Q: What does HSEsol give for KAuS (Cmcm)?
A: The net magnetization is 0.0 μ_B/atom.

Q: What does full matrix elements in PBEsol, on HSE06's bands give for cubic perovskite potassium magnesium hydride?
A: The hole mobility calculated with full matrix elements is 200 cm² V⁻¹ s⁻¹.

Task: estimate the r²SCAN result for TbNi2Sb2 (terbium nickel antimonide) (No. 129) (remark: 4f moments left out).
Answer: net magnetization 0.0 μ_B/atom

Q: What does PBEsol, quasi-harmonic to first order give for Hf$_6$Al$_7$ (R$\bar{3}$m)?
A: The mean linear thermal expansivity at 300 K calculated with the PBEsol functional is 8.8 10⁻⁶/K, the linear thermal expansivity α averaged from 300 K to 1000 K using the PBEsol functional is 9.4 10⁻⁶/K, the Grüneisen γ (PBEsol, 300 K) is 1.50 and the PBEsol thermal pressure coefficient at 300 K is 3.19 MPa/K.

Task: estimate the PET-OMAD-S+D3(BJ) (machine-learned potential) result for a free-standing 2D crystal of Mo$_3$S$_5$Se (Cm) (2 layers).
Answer: cleavage energy 0.9 J/m2

Task: estimate the PBE result for SrMgAu (Pnma).
Answer: crystal density 6.37 g/cm3, E$_{coh}$ per atom 2.67 eV/atom and Fermi-level density of states 0.60 per eV per atom

Q: What does PBE+D3(BJ) give for a free-standing 2D crystal of rhombohedral moly disulfide (2 layers)?
A: The cleavage energy is 0.5 J/m2.

Task: estimate the r²SCAN result for Np$_3$Ir$_3$Ga$_8$ (Imm2).
Answer: maximum local magnetic moment 3.61 μB, magnetization 0.00 T and absolute value of the spin polarization at E$_F$ 0.0 %

Q: What does r²SCAN give for Mg2Re2Si2C (I4/mmm)?
A: The maximum local magnetic moment is 0.11 μB, the magnetization is 0.04 T, the absolute value of the spin polarization at E$_F$ is 5 % and the energy of the lowest non-ferromagnetic order relative to the ferromagnetic state is 2.3 meV per magnetic atom.

Task: estimate the r²SCAN result for GdRh$_6$Zn$_3$ (P6/mmm).
Answer: crystal density 10.06 g/cm3, energy above the convex hull of competing phases 225 meV atom⁻¹, E$_{coh}$ per atom 4.37 eV/atom and Fermi-level density of states 0.69 per eV per atom

Q: What does LDA give for PbFCl-type CaFCl (-1.5% biaxial strain in the (001) plane)?
A: The conduction-band effective mass is 0.63 m_e.

Task: estimate the PET-MAD-S 1.6 (machine-learned potential) result for TaHfC$_2$ (P4/mmm).
Answer: V/N 12 Å³ per atom

Q: What does G0W0 from r2SCAN give for Li$_5$TcO$_6$ (C2/m)?
A: The lowest direct QP gap from one-shot GW starting from r2SCAN is 3.02 eV and the energy difference between the lowest direct and fundamental quasiparticle gaps (G₀W₀, r²SCAN starting point) is 0.09 eV.

Q: What does HSE (33% exchange) defect energies with mass action give for ZnTe, doped with 10^19.33 cm⁻³ As, grown at 1000 °C with anion share 0.42?
A: The log₁₀ of the valence-band hole concentration in cm⁻³ is 19.33, the log10 of the compensating charge concentration in cm⁻³ is 16.5 and the solute supersaturation Δμ is -0.0959 eV.

Q: What does LDA give for a free-standing 2D crystal of ordered Sn$_{0.5}$Ge$_{0.5}$S$_{0.5}$Se$_{0.5}$ (Pmc2$_1$) (1 layer) (remark: doubtful)?
A: The cleavage energy is 0.5 J/m2.

Task: estimate the scattering in proportion to the density of states in PBEsol with spin-orbit coupling result for ordered Rb$_{0.5}$Li$_{0.5}$CdBi (P$\bar{3}$m1) (temperature: 300, doping: 20).
Answer: n-type Seebeck coefficient S (n = 10²⁰ cm⁻³, T = 300 K, scattering rate ∝ DOS) -12 uV/K and p-type Seebeck coefficient S (10²⁰ cm⁻³, 300 K, DOS-proportional scattering) 76 uV/K